First-principles data

Ir2RhCu (I-4m2) | DFT (r2SCAN) | volume of the unit cell: 107.8 Å³ | number of formula units Z: 2
NaCl-type KBr | RPBE | volume of the unit cell (Z = 4): 332.0 Å³
Ga3As2Sb (P3m1) | DFT (PBE) | volume of the unit cell: 155.0 Å³ | number of formula units Z: 1
ordered BSe₀.₅S₀.₅ (#156) | optB88-vdW | conventional cell volume: 122.0 Å³ | number of atoms in the cell: 8
(NH₄)₂K₁₀NaZn₆RhF₂₈ (#1) | r²SCAN+rVV10 | unit-cell volume: 702.2 Å³ | number of atoms in the cell: 56 | volume per atom: 12.54 Å³
Hf₂SnSiO₈ (#119) | SevenNet-0 (machine-learned potential) | volume of the conventional unit cell: 292.0 Å³ | number of formula units Z: 2
Zn₇S₆Se (#44) | DFT (r2SCAN) | volume of the unit cell (Z = 2): 559.2 Å³ | volume per atom: 19.97 Å³
S (#152) | DFT-LDA | volume of the unit cell: 63.77 Å³ | number of atoms in the cell: 3